crystal & space group & method & result \\
\hline
intermetallic Ca$_{2}$PdAg & P4/mmm & r2SCAN & interband ε2 (3 eV) 3.8; interband ε2 (5 eV) 3.6 \\
ytterbium platinum silicide YbPtSi & Pnma & r2SCAN & interband ε2 (3 eV) 9.6; interband ε2 (5 eV) 7.8 \\
intermetallic Y$_{3}$Zn$_{4}$Ga$_{4}$ & Immm & r2SCAN & interband ε2 (0.5 eV) 28; interband ε2 (0.75 eV) 24; interband ε2 (1 eV) 28; interband ε2 (1.25 eV) 33; interband ε2 (1.5 eV) 29; interband ε2 (2 eV) 26 \\
cerium zinc germanide CeZnGe & P6$_{3}$/mmc & r2SCAN & interband ε2 (0.5 eV) 16; interband ε2 (0.75 eV) 17; interband ε2 (1 eV) 27; interband ε2 (1.25 eV) 18; interband ε2 (1.5 eV) 21; interband ε2 (2 eV) 21 \\
yttrium palladium silicide Y$_{2}$Pd$_{21}$Si$_{6}$ & Fm$\bar{3}$m & r2SCAN & interband ε2 (0.5 eV) 46; interband ε2 (0.75 eV) 30; interband ε2 (1 eV) 27; interband ε2 (1.25 eV) 36; interband ε2 (1.5 eV) 29; interband ε2 (2 eV) 19 \\
intermetallic ScMg$_{2}$Ag & F$\bar{4}$3m & r2SCAN & interband ε2 (3 eV) 10; interband ε2 (5 eV) 7.7 \\
intermetallic Ti$_{2}$MnIr & Fm$\bar{3}$m & r2SCAN & interband ε2 (3 eV) 29; interband ε2 (5 eV) 14 \\
MgAgGa4 & P2/m & r2SCAN & interband ε2 (3 eV) 9.4; interband ε2 (5 eV) 2.2 \\
intermetallic BaAg$_{4}$In$_{6}$ & P$\bar{6}$m2 & r2SCAN & interband ε2 (3 eV) 8.7; interband ε2 (5 eV) 2.3 \\
intermetallic Ba$_{2}$PtSn & P2$_{1}$/m & r2SCAN & interband ε2 (0.5 eV) 27; interband ε2 (0.75 eV) 13; interband ε2 (1 eV) 12; interband ε2 (1.25 eV) 23; interband ε2 (1.5 eV) 16; interband ε2 (2 eV) 10 \\
intermetallic ZrAgZn$_{17}$ & R3m & r2SCAN & interband ε2 (3 eV) 22; interband ε2 (5 eV) 4.6 \\
Ca2MgCu3 & P63/mmc & r2SCAN & interband ε2 (0.5 eV) 115; interband ε2 (0.75 eV) 67; interband ε2 (1 eV) 34; interband ε2 (1.25 eV) 21; interband ε2 (1.5 eV) 13; interband ε2 (2 eV) 5.3 \\